Computed values

Calculations on BaAu2(SO4)4 (No. 12) (absolute temperature 300 K) with DFT (r2SCAN) yield a median heat-carrier speed of 1.8 km s⁻¹. With DFT (r2SCAN), we obtain for KLuO2 (R-3m) (at 300 K) a median velocity of phonons carrying heat along the best-conducting direction of 2.3 km s⁻¹ and a median heat-carrier lifetime in the most thermally conductive direction of 9.6 ps. With DFT (r2SCAN), we obtain for PdNb2O6 (C2/c) (at 300 K) a median group velocity of heat-carrying phonons along the direction of lowest thermal conductivity of 2.1 km s⁻¹ and a median phonon lifetime (heat-carrying modes, minimum-κ direction) of 13 ps. Calculations on Rb2NaAlAs2 (Ibam) (at 300 K) with r2SCAN+rVV10 yield a median group velocity of heat-carrying phonons along the direction of lowest thermal conductivity of 1.2 km s⁻¹ and a median phonon lifetime (heat-carrying modes, minimum-κ direction) of 16 ps. With r2SCAN+rVV10, we obtain for Ba2MgGa2As4 (No. 12) (absolute temperature 300 K) a median group velocity of heat-carrying phonons along the direction of lowest thermal conductivity of 1.4 km s⁻¹ and a median phonon lifetime (heat-carrying modes, minimum-κ direction) of 7.4 ps. With r2SCAN+U, we obtain for MgMnSiO4 (No. 62) (absolute temperature 600 K) a median group velocity of heat-carrying phonons along the direction of lowest thermal conductivity of 2.4 km s⁻¹ and a median phonon lifetime (heat-carrying modes, minimum-κ direction) of 3.5 ps. Calculations on CrSbSe3 (No. 62) (absolute temperature 300 K) with r2SCAN+rVV10 yield a median group velocity of heat-carrying phonons along the direction of lowest thermal conductivity of 1.3 km s⁻¹ and a median phonon lifetime (heat-carrying modes, minimum-κ direction) of 24 ps. Calculations on hexagonal CuFeO2 (absolute temperature 300 K) with r2SCAN+U yield a median group velocity of heat-carrying phonons along the direction of lowest thermal conductivity of 2.5 km s⁻¹ and a median phonon lifetime (heat-carrying modes, minimum-κ direction) of 28 ps. Calculations on Rb2LiVO4 (No. 36) (absolute temperature 300 K) with DFT (r2SCAN) yield a median heat-carrier speed of 1.8 km s⁻¹. With DFT (r2SCAN), we obtain for KYCu2O4 (P4/mmm) (at 300 K) a median velocity of phonons carrying heat along the best-conducting direction of 3.4 km s⁻¹ and a median heat-carrier lifetime in the most thermally conductive direction of 5.9 ps. Calculations on NaNbSe2 (P63/mmc) (at 600 K) with DFT (r2SCAN) yield a median velocity of phonons carrying heat along the best-conducting direction of 2.0 km s⁻¹ and a median heat-carrier lifetime in the most thermally conductive direction of 6.2 ps. With DFT (r2SCAN), we obtain for GaAlO2 (R-3m) (at 600 K) (remark: These force constants put the top of the spectrum at 736 cm⁻¹, where frozen waves give 822, so the fit is doubtful) a median group velocity of heat-carrying phonons along the direction of lowest thermal conductivity of 4.1 km s⁻¹ and a median phonon lifetime (heat-carrying modes, minimum-κ direction) of 17 ps.